Computed values

crystal & space group & theory & resistivity rise at 300 K [% per K] & resistivity at 77 K [μΩ cm] & resistivity of 8nm wire along best of three axes at 300 K [μΩ cm] & current weighted mean free path at 300 K [nm] & Drude lifetime at 300 K [fs] & electronic thermal conductivity by Wiedemann Franz at 300 K [W/(m K)] \\
\hline
tetragonal YTiPt6 & P4/mmm, #123 & r2SCAN meta-GGA & 0.35 & 3.1 & 29 & 19 & 23 & 44 \\
orthorhombic Y3AlC3 & Pmma, #51 & r2SCAN meta-GGA & 0.42 & 3.9 & 39 & 7.7 & 14 & 22 \\
Nb15Ru & Pm-3m & r2SCAN meta-GGA & 0.36 & 3.4 & 31 & 3.2 & 4.5 & 34 \\
orthorhombic ErNiAl4 & Cmcm, #63 & r2SCAN meta-GGA & 0.38 & 2.3 & 23 & 9.9 & 14 & 42 \\
cubic PrRh3C & Pm-3m, #221 & r2SCAN meta-GGA & 0.38 & 4.0 & 120 & 28 & 27 & 30 \\
cubic LaIrSi & P2_13, #198 & PBEsol + spin-orbit coupling & 0.36 & 17 & 120 & 4.8 & 12 & 8.2 \\
D019 Ti3In & P63/mmc & r2SCAN meta-GGA & 0.37 & 9.5 & 58 & 4.1 & 14 & 10 \\
trigonal Y2PdPt3Al2 & P3m1, #156 & PBEsol + spin-orbit coupling & 0.36 & 3.8 & 32 & 7.7 & 12 & 33 \\
orthorhombic YCoSi2 & Cmcm, #63 & r2SCAN meta-GGA & 0.38 & 3.4 & 23 & 5.4 & 9.1 & 30 \\
orthorhombic NaBa2O & Cmme, #67 & r2SCAN meta-GGA & 0.35 & 5.4 & 39 & 16 & 33 & 28 \\
cubic Laves phase LuAl2 & Fd-3m, #227 & r2SCAN meta-GGA & 0.38 & 2.7 & 38 & 7.9 & 12 & 35 \\
hexagonal Hf5Ge3 & P6_3/mcm, #193 & r2SCAN meta-GGA & 0.35 & 6.6 & 31 & 6.6 & 14 & 20 \\